Li5PO (space group C2/m)
functional: HSE
calculated smallest direct gap: 2.39 eV

Lu3Pu2B4 (space group P-3m1)
functional: GGA-PBE
magnetic moment per atom: 0.00 Bohr magnetons per atom

HfNbCN (space group P3m1)
functional: MACE-MPA-0 (machine-learned potential)
remark: without LO-TO splitting
highest optical phonon frequency at Γ: 615 1/cm

rock-salt strontium telluride (space group No. 225)
functional: PET-OMAD-S (machine-learned potential)
average volume per atom: 36.1 A^3/atom

GaGdPd2 (space group No. 62)
functional: r²SCAN
average volume per atom: 18.5 A^3/atom

rhodium oxyhydroxide (space group No. 31)
functional: r²SCAN
mass density: 6.85 g/cc
cohesive energy per atom: 4.38 eV per atom

NiPtO4 (space group P2/m)
functional: r2SCAN+rVV10
mass density: 8.32 g/cc
cohesive energy per atom: 4.47 eV per atom

Pd2SnTe6 (space group No. 164)
functional: r²SCAN
solar absorptance of a flat surface: 30 %
plasmonic figure of merit −ε′/ε″ at 532 nm: 1.02
reflectivity R(λ = 532 nm): 72 %
luminous transmittance in daylight (10 nm film): 24 %